Simulation summary

Task: estimate the revTPSS result for Mn2P (dimanganese phosphide) (No. 194) (remark: doubtful: it relaxed to a cell whose proportions differ from the given one's by over 8%).
Answer: volume of the conventional unit cell 65.17 Å³, number of atoms in the cell 6 and volume per atom 10.86 Å³

Q: What does r2SCAN+rVV10 give for ThSe (Pm-3m)?
A: The volume of the conventional unit cell (2 atoms) is 48.56 Å³.

Task: estimate the DFT-r2SCAN result for Ca2SrZn2 (No. 139).
Answer: volume of the conventional unit cell 316.7 Å³ and number of atoms in the cell 10

Task: estimate the DFT-PBEsol result for Al2Mo3Nb3 (No. 155).
Answer: volume of the conventional unit cell (hexagonal axes) 381.6 Å³ and number of atoms in the cell 24

Task: estimate the DFT-r2SCAN result for B3CGa4V8 (No. 160).
Answer: volume of the conventional unit cell (hexagonal axes, 48 atoms) 586.3 Å³ and volume per atom 12.21 Å³

Task: estimate the DFT-PBE result for B2Fe5Pd5 (No. 216).
Answer: volume of the conventional unit cell 1194 Å³ and number of atoms in the cell 96

Q: What does DFT-HSE06 give for LiVIrAl (F-43m)?
A: The volume of the conventional unit cell is 208.2 Å³ and the number of atoms in the cell is 16.

Q: What does DFT-r2SCAN give for CaCdO2 (R-3m)?
A: The volume of the conventional unit cell (hexagonal axes) is 159.9 Å³ and the number of formula units Z is 3.

Task: estimate the SG4 result for YNi5Al2 (I4/mmm).
Answer: volume of the conventional unit cell 204.9 Å³ and number of formula units Z 2

Q: What does DFT-PBE give for WNi4 (I4/m)?
A: The volume of the conventional unit cell (Z = 2) is 117.3 Å³ and the volume per atom is 11.73 Å³.

Task: estimate the revTPSS result for diamond cubic Si (Fd-3m).
Answer: volume of the conventional unit cell 160.9 Å³ and number of atoms in the cell 8

Task: estimate the DFT-r2SCAN result for Ta8In (I4/mmm).
Answer: volume of the conventional unit cell 331.6 Å³ and number of atoms in the cell 18